First-principles data

Compound	Space group	Case	Theory	Remark	Result
Sr3Te2S	I4/mmm	-	r2SCAN+rVV10 shifted to the HSE06 gap	-	real part of the refractive index at 589 nm with the electric field perpendicular to c 2.41; refractive index at 589 nm for light polarized along c 2.40
SrAuScSe3	P21/m	p-type transport	r2SCAN with spin–orbit coupling	The undoped crystal's own electrons and holes change the coefficient by 10 μV/K or more up to 10¹⁹ per cm³ at 300 K, up to 10²⁰ at 600 K and up to 10²⁰ at 900 K, and the second set's often at heavier doping and lower temperature too. Those values, of which some even have their sign reversed, hang on the gap, and on giving electrons and holes the same relaxation time. r2SCAN usually makes a gap too narrow. HSE06 gives these bands a gap of 0.50 eV	thermopower at 900 K for a doping level of 1e+18 cm⁻³ -18 uV/K; thermopower at 900 K for a doping level of 1e+19 cm⁻³ -5 uV/K; thermopower at 900 K for a doping level of 1e+20 cm⁻³ 91 uV/K; thermopower at 900 K for a doping level of 1e+21 cm⁻³ 43 uV/K
Sc6MgBi2	P-62m	-	r2SCAN meta-GGA	-	EFG Vzz (Mg) 0.99 ×10²¹ V/m²; asymmetry parameter η of the Mg EFG tensor 0.00; unsigned quadrupole coupling constant (QCC) of Mg 4.75 MHz; highest ν_NQR(Mg) 1.42 MHz; EFG Vzz (Bi) 6.74 ×10²¹ V/m²; asymmetry parameter η of the Bi EFG tensor 0.00
HfTiO4	P2/c	Ti vacancy	HSE06 hybrid DFT	-	(4+/3+) defect level above the top of the valence band 0.98 eV; (4+/3+) defect level below the bottom of the conduction band 3.84 eV; (0/4-) defect level above the top of the valence band 2.21 eV; (0/4-) defect level below the bottom of the conduction band 2.62 eV
Ag2HgSnS4	I-42m	p-type transport	HSE06 with spin–orbit coupling	-	thermopower at 300 K for a doping level of 1e+18 cm⁻³ 538 uV/K; thermopower at 300 K for a doping level of 1e+19 cm⁻³ 343 uV/K; thermopower at 300 K for a doping level of 1e+20 cm⁻³ 168 uV/K; thermopower at 300 K for a doping level of 1e+21 cm⁻³ 69 uV/K
YSc3Pt4	P4/mmm	-	r2SCAN meta-GGA	-	B0 142 GPa
Nb4MoSiP2	I4/mcm	spin-orbit: if heavy	r2SCAN with the coupling to phonons	-	Sommerfeld coefficient γ (r2SCAN, SOC-corrected where applicable) 11.27 mJ/(mol K²)
Mg2Ni2Sn	P4/mbm	-	r2SCAN meta-GGA	-	enthalpy of formation -0.1 eV atom⁻¹
BaRhIrO6	P312	-	r2SCAN meta-GGA	-	B0 95 GPa
SrLaCuSe2S	Cmcm	-	r2SCAN with spin–orbit coupling	-	depth of the split-off band below the valence-band maximum 0.078 eV; VB spin splitting 0.00 meV; α (VB spin splitting) 0.00 eV Å; conduction band spin-splitting energy 0.00 meV; linear spin-splitting coefficient of the conduction band 0.00 eV Å
Ca2CuAl3	P63/mmc	-	r2SCAN meta-GGA	-	electrical resistivity along the a axis at 300 K 19 uOhm cm; resistivity ρc at T = 300 K 30 uOhm cm
MgNiO2	P4/mmm	temp. 600 K	r2SCAN+U	-	intragrain lattice thermal conductivity along a for a grain size of 100 nm 12 W/m·K; b-axis lattice thermal conductivity of a single 100 nm grain 12 W/m·K; c-axis lattice thermal conductivity of a single 100 nm grain 8.8 W/m·K